compound; symmetry; case; theory; remark; result
cubic FeBaO3; -; +2.4% uniaxial strain parallel to [001]; DFT-LDA; -; "density of states within about 0.2 eV of the Fermi level 0.236 states/eV per atom; spin polarisation near the Fermi level -18.66 %; largest spin moment on one atom 2.865 μB"
In2Mg; C2/c; (001) surface plane, 6.9 Å thick; r²SCAN+D3(BJ); doubtful; density of states within about 0.2 eV of the Fermi level 0.624 states/eV per atom
NiLa2O2; I4/mmm; -; PBEsol+SOC; doubtful: the cell's symmetry or starting geometry may have kept it from a lower structure; "density of states within about 0.2 eV of the Fermi level 0.565 states/eV per atom; largest spin moment on one atom 0.000 μB"
MoSi2-type AlAu2; I4/mmm; -1% (001) biaxial strain; DFT-LDA; -; "density of states within about 0.2 eV of the Fermi level 0.223 states/eV per atom; mean Fermi velocity 11.91 10⁵ m/s; energy relative to the unstrained cell 1.649 meV/atom; mean in-plane stress, positive in tension -1.595 GPa"
MgTi4C2P; P-6m2; -; r2SCAN meta-GGA; -; density of states within about 0.2 eV of the Fermi level 0.640 states/eV per atom
CsRbIrCl4Br2; I-4m2; +2.4% biaxial strain in the (001) plane; r2SCAN meta-GGA; -; "density of states within about 0.2 eV of the Fermi level 0.586 states/eV per atom; spin polarisation near the Fermi level -95.24 %; largest spin moment on one atom 0.561 μB; energy relative to the unstrained cell 1.527 meV/atom; mean in-plane stress, positive in tension 0.380 GPa"
Si2Ge3C; Imm2; under an applied pressure of 10 GPa; r2SCAN meta-GGA; -; density of states within about 0.2 eV of the Fermi level 0.029 states/eV per atom
ZnAu5Sr; I-4m2; under an applied pressure of 5 GPa; r2SCAN meta-GGA; doubtful; density of states within about 0.2 eV of the Fermi level 0.363 states/eV per atom
NiIr6Ru; P4/mmm; -; AM05; -; density of states within about 0.2 eV of the Fermi level 1.045 states/eV per atom
IrCoGeSi; Pmn21; on the lattice of IrPdGeSi; r2SCAN meta-GGA; -; density of states within about 0.2 eV of the Fermi level 0.719 states/eV per atom
Cd4HfSc3; P4/mmm; using the Sc3HfZn4 cell parameters; BLYP; -; density of states within about 0.2 eV of the Fermi level 1.128 states/eV per atom
PbPd2; P6_3/mmc; -; DFT-LDA; -; density of states within about 0.2 eV of the Fermi level 0.527 states/eV per atom
NdAuIn3; I4mm; -; PBEsol+SOC; -; "density of states within about 0.2 eV of the Fermi level 1.307 states/eV per atom; largest spin moment on one atom 3.196 μB; largest orbital moment on one atom, in size 2.083 μB"
YGeS; I4/mmm; (100) surface plane, 3.7 Å thick; vdW-DF3-opt2; -; density of states within about 0.2 eV of the Fermi level 0.729 states/eV per atom
Ni4Co; R-3m; +1.2% uniaxial strain parallel to [0001]; DFT (PBEsol); -; "density of states within about 0.2 eV of the Fermi level 1.347 states/eV per atom; spin polarisation near the Fermi level -75.34 %; largest spin moment on one atom 1.670 μB; energy relative to the unstrained cell 1.676 meV/atom; uniaxial stress, positive in tension 4.500 GPa"
PtFeTi2; P4/mmm; -; rSCAN; -; "density of states within about 0.2 eV of the Fermi level 0.791 states/eV per atom; mean Fermi velocity 2.910 10⁵ m/s"
SnRuCa; P4/nmm; (100) surface plane, 9.0 Å thick; DFT-LDA; -; density of states within about 0.2 eV of the Fermi level 0.673 states/eV per atom
Au2PdInSb; P3m1; -; SG4; -; density of states within about 0.2 eV of the Fermi level 0.394 states/eV per atom
Nb2CS2; R-3m; +1.6% uniaxial strain along [11-20]; vdW-DF2; -; density of states within about 0.2 eV of the Fermi level 0.344 states/eV per atom
Mg3Au2In; P4/mmm; -; HSE06 hybrid DFT; doubtful; density of states within about 0.2 eV of the Fermi level 0.285 states/eV per atom
NiAl3; Pnma; (001) surface, 4.8 Å film; BEEF-vdW; -; density of states within about 0.2 eV of the Fermi level 0.339 states/eV per atom
Ga2In3Mg4; C2/m; (100) surface plane, 9.2 Å thick; r2SCAN meta-GGA; doubtful; density of states within about 0.2 eV of the Fermi level 0.463 states/eV per atom
Ca2PtAuN; P4/mmm; on the lattice of Ca2NiAuN; HSE06 hybrid DFT; -; density of states within about 0.2 eV of the Fermi level 0.251 states/eV per atom
RhIr8; -; (100) film, ≈8-Å-thick layer, film plane {110} in the underlying cubic frame; r2SCAN meta-GGA; -; density of states within about 0.2 eV of the Fermi level 1.143 states/eV per atom